Calculated properties

F6GaY (#148), lattice fixed to that of InGaF6
functional: HSE06+BSE
binding energy of the first direct exciton: 1.951 eV
E_X (lowest bright state): 7.884 eV
BSE refractive index at 589 nm: 1.568

thallium(I) hexafluoroarsenate (#148), under biaxial strain of +1.5% in the (11-20) plane
functional: G0W0+BSE
binding energy of the first direct exciton: 2.588 eV
E_X (lowest bright state): 7.121 eV
BSE refractive index at 589 nm: 1.577

Cl2Cs2F2Pb (#139)
functional: HSE06+BSE
binding energy of the first direct exciton: 0.703 eV
E_X (lowest bright state): 3.744 eV
BSE refractive index at 589 nm: 1.904

Li2O6SiTe (#146)
functional: HSE06+BSE
binding energy of the first direct exciton: 1.661 eV
E_X (lowest bright state): 4.578 eV
BSE refractive index at 589 nm: 1.852

C4H12F4O2Se2Sn2 (#2), external pressure of 2 GPa
functional: HSE06+BSE
binding energy of the first direct exciton: 1.211 eV
E_X (lowest bright state): 3.653 eV
BSE refractive index at 589 nm: 2.037

KNa2O3PS (#8), under biaxial strain of -1% in the (001) plane
functional: HSE06+BSE
binding energy of the first direct exciton: 1.125 eV
E_X (lowest bright state): 4.696 eV
BSE refractive index at 589 nm: 1.810

carbon bisulfide (#136), external pressure of 2 GPa
functional: HSE06+BSE
binding energy of the first direct exciton: 1.329 eV
E_X (lowest bright state): 2.114 eV

LiYBr4 (P2/m), +1% uniaxial strain along [010]
functional: HSE06+BSE
binding energy of the first direct exciton: 0.803 eV
BSE refractive index at 589 nm: 2.023

r-BN (R3m), at 3 GPa
functional: HSE06+BSE
binding energy of the first direct exciton: 0.766 eV
E_X (lowest bright state): 5.290 eV
BSE refractive index at 589 nm: 2.240
lab value: BN (hBN, P63/mmc) at ambient pressure: exciton binding energy 149 meV (single crystal, optical absorption and cathodoluminescence); BN (zinc blende, F-43m) at ambient pressure: refractive index 2.1 (300 K, infrared)

barium metaniobate (#12)
functional: HSE06+BSE
binding energy of the first direct exciton: 0.990 eV
BSE refractive index at 589 nm: 2.106

F8InNa5 (#166), starting from the C2/m structure
functional: HSE06+BSE
binding energy of the first direct exciton: 1.807 eV
E_X (lowest bright state): 5.035 eV
energy at which optical absorption first reaches 10 per micrometre: 4.884 eV
spectral reflectance at 589 nm: 3.019 %
optical constant n at 589 nm: 1.421

Na3HF2 (Immm), -1.6% uniaxial strain along [001]
functional: G0W0+BSE
binding energy of the first direct exciton: 1.993 eV
E_X (lowest bright state): 7.442 eV
BSE refractive index at 589 nm: 1.467